Simulation summary

According to r2SCAN+rVV10 with HSE06 band edges, the point defect Hᵢ in CdSbP (C2) (in the growth regime where the defect forms most readily) has a defect formation energy with EF halfway between the VBM and CBM of 0.96 eV.
According to r2SCAN with HSE06 band edges, Al on Zn's site in ZnSnAsP (I212121) (in the growth that favours it most) has a defect formation energy with EF halfway between the VBM and CBM of 0.25 eV.
According to r2SCAN with HSE06 band edges, the point defect V_Sr in Ba₆SrZr(BO₃)₆ (R3̄) (in the growth regime where the defect forms most readily) (remark: further charges may be stable) has a defect formation energy with EF halfway between the VBM and CBM of 1.16 eV.
At the r2SCAN with HSE06 band edges level, O vacancy in Ba2Nb2O7 (Cmc21) (site 4a at 0 0.3 0.21, in the growth that favours it most) (remark: further charges may be stable) shows a defect formation energy with EF halfway between the VBM and CBM of -1.63 eV.
According to r2SCAN with HSE06 band edges, O vacancy in Sr5CaAl2O8F2 (Fmm2) (site 8c at 0 0.15 0.48, in the growth that favours it most) (remark: further charges may be stable) has a defect formation energy with EF halfway between the VBM and CBM of 0.47 eV.
At the r2SCAN with HSE06 band edges level, Al on Ga's site in alpha-GaPO4 (P3121) (in the growth that favours it most) (remark: Its formation energy is below zero at every Fermi level, so either the crystal takes up this defect in bulk, or a competing phase that would limit it isn't listed) shows a defect formation energy with EF halfway between the VBM and CBM of -0.12 eV.
At the r2SCAN with HSE06 band edges level, the point defect V_Ca in Ca₂LaNbO₆ (Pc) (2a site at x = 0.23, y = 0.25, z = 0.75, growth conditions giving the lowest defect formation energy) (remark: further charges may be stable) shows a defect formation energy with EF halfway between the VBM and CBM of 0.77 eV.
At the r2SCAN+rVV10 with HSE06 band edges level, Si on P's site in AsP5 (Cm) (site 2a at 0.6 0 0.7, in the growth that favours it most) shows a defect formation energy with EF halfway between the VBM and CBM of 0.84 eV.
According to r2SCAN+rVV10 with HSE06 band edges, the point defect Hᵢ in ordered Mg₀.₂₅Cd₀.₂₅Zn₀.₅Te (I4̄2m) (in the growth regime where the defect forms most readily) has a defect formation energy with EF halfway between the VBM and CBM of 1.97 eV.
At the r2SCAN+rVV10 with HSE06 band edges level, the point defect S_Sb in InSbS₃ (Pnma) (in the growth regime where the defect forms most readily) shows a defect formation energy with EF halfway between the VBM and CBM of 1.16 eV.
According to r2SCAN with HSE06 band edges, the point defect Hᵢ in ordered Ba₀.₅Sr₀.₅AgTeF (P4mm) (in the growth regime where the defect forms most readily) has a defect formation energy with EF halfway between the VBM and CBM of 2.33 eV.
According to r2SCAN with HSE06 band edges, the point defect V_Sr in SrMgZnF₆ (P3̄1c) (in the growth regime where the defect forms most readily) (remark: further charges may be stable) has a defect formation energy with EF halfway between the VBM and CBM of 0.01 eV.